Computed values

r²SCAN run on orthorhombic HfPtSi in Pnma finished: cell volume V (Z = 4) = 192.0 Å³, volume per atom = 16.00 Å³
PET-OMat-S (machine-learned potential) run on orthorhombic Ti6Nb2VZn3 in Cmmm finished: cell volume V = 392.6 Å³, number of formula units Z = 2
r²SCAN run on monoclinic BaAu2Ga3 in C2/m finished: cell volume V (24 atoms) = 545.0 Å³
r²SCAN run on monoclinic Hf2Ti6CN3 in C2/m finished: cell volume V (24 atoms) = 319.2 Å³, volume per atom = 13.30 Å³
r²SCAN run on Tl2BaO2 in R-3m finished: cell volume V (hexagonal axes) = 376.5 Å³, number of formula units Z = 3
r²SCAN run on tetragonal YAuS2 in P-421m finished: cell volume V = 173.0 Å³, number of atoms in the cell = 8
r²SCAN run on orthorhombic GdIr2Si in Cmcm finished: cell volume V (16 atoms) = 288.2 Å³
rev-vdW-DF2 run on monoclinic Mg2CdSnO4 in Pm finished: cell volume V = 103.4 Å³, number of formula units Z = 1
HSE run on cubic Mg2Mn3O8 in P4332 finished: cell volume V (Z = 4) = 552.2 Å³, volume per atom = 10.62 Å³
SevenNet-l3i5+D3(BJ) (machine-learned potential) run on monoclinic Zr2SnS6 in C2/m finished: cell volume V (18 atoms) = 398.3 Å³
r2SCAN+rVV10 run on monoclinic Sr3La(CN2)2F5 in Cm finished: cell volume V = 424.8 Å³, number of atoms in the cell = 30, volume per atom = 14.16 Å³
r²SCAN run on monoclinic SrCuIn5 in P21/m finished: cell volume V = 345.5 Å³, number of formula units Z = 2
r²SCAN run on γ-nickel orthosilicate finished: cell volume V (Z = 8) = 519.7 Å³, volume per atom = 9.280 Å³
r²SCAN run on TiMnSi2 in Pbam finished: cell volume V = 632.2 Å³, number of formula units Z = 12
r2SCAN+rVV10 run on Al(NO3)2F in C2/c finished: cell volume V (40 atoms) = 442.8 Å³
GGA-PBEsol run on orthorhombic InAu3Sb in Pmmn finished: cell volume V (10 atoms) = 207.3 Å³
GGA-PBEsol run on hexagonal TiNb2CN2 in P-6m2 finished: cell volume V (Z = 1) = 63.02 Å³
rev-vdW-DF2 run on MoTe2 in P63mc finished: cell volume V (Z = 2) = 149.7 Å³
GGA-PBE run on tetragonal NbCo2Al in P4/mmm finished: cell volume V (4 atoms) = 51.40 Å³
r²SCAN run on monoclinic MgZr6Al3C8 in Pm finished: cell volume V (Z = 1) = 225.5 Å³, volume per atom = 12.53 Å³
PET-MAD-S 1.6 (machine-learned potential) run on Ta3Pt4Cu in Pmmm finished: cell volume V = 124.5 Å³, number of atoms in the cell = 8, volume per atom = 15.57 Å³
AM05 run on hexagonal HfNi6Ge in P-6m2 finished: cell volume V = 93.62 Å³, number of atoms in the cell = 8
GGA-PBE run on Cs2SnI6 in Fm-3m finished: cell volume V = 1747 Å³, number of atoms in the cell = 36
r²SCAN run on ScMn6AlGe5 in P-6m2 finished: cell volume V = 185.8 Å³, number of atoms in the cell = 13, volume per atom = 14.29 Å³
PBE+D3(BJ) run on monoclinic BiSbSe3 in C2/m finished: cell volume V = 532.4 Å³, number of atoms in the cell = 20, volume per atom = 26.62 Å³
r²SCAN run on tetragonal FeGa in P4/mmm finished: cell volume V (2 atoms) = 26.08 Å³, volume per atom = 13.04 Å³
r²SCAN run on cubic FePd12Pt3 in Im-3m finished: cell volume V (32 atoms) = 476.2 Å³, volume per atom = 14.88 Å³
r2SCAN+U run on triclinic YNiNbO5 in P-1 finished: cell volume V = 748.2 Å³, number of atoms in the cell = 64, volume per atom = 11.69 Å³
r²SCAN run on Hf2ZrFe4Si4 in Immm finished: cell volume V (Z = 2) = 320.1 Å³, volume per atom = 14.55 Å³
r2SCAN+U run on orthorhombic NiTcO3 in Pnna finished: cell volume V (20 atoms) = 216.8 Å³
PET-MAD-S 1.6 (machine-learned potential) run on monoclinic BaScAuSe3 in P21/m finished: cell volume V (12 atoms) = 311.9 Å³
r²SCAN run on tetragonal BaCuAl4Ge2 in P4/mmm finished: cell volume V (Z = 1) = 164.9 Å³, volume per atom = 20.61 Å³